Cr2MoSe4Te2 [P3m1] (1.5 GPa) was studied in DFT (LDA) (remark: not the ground state; doubtful), where its volume equals 20.1 Å³ per atom.

Within HSE06 + spin-orbit coupling, Bi2Cu2O2SeS [P4mm] is found to have a undoped conductivity over relaxation time (600 K) of 0.0026 ×10¹⁸ per Ω m s and a undoped conductivity over relaxation time (900 K) of 0.072 ×10¹⁸ per Ω m s.

A neutral Se vacancy in Sb16Se3 [R-3m] (site 6c at 0 0 0.36, Se-rich) was studied in r2SCAN+rVV10 (remark: ends as Sb on Se's site beside a vacancy of Sb), where its unrelaxed formation energy equals 2.02 eV.

MnAl2Br2Cl6 [C2/m] was studied in hybrid DFT (HSE06), where its computed band gap equals 5.31 eV.

Within DFT (r2SCAN), Mg4Ni [I4/m] is found to have an electrons per atom (filled shells, Ni 3d) of 9.2 and a band centre from the Fermi level (filled shells, Ni 3d) of -1.64 eV.

Within DFT (r2SCAN), Ca3Ag3In [C2/m] is found to have a mean Bader basin volume (Ca) of 16.4 Å³, a mean Bader basin volume (Ag) of 35.5 Å³ and a mean Bader basin volume (In) of 29.8 Å³.

Within WC, Ag3In2 [P-3m1] is found to have a computed band gap of 0.00 eV.

CaZr4N6 [Cmcm] was studied in DFT (r2SCAN), where its bulk modulus equals 186 GPa.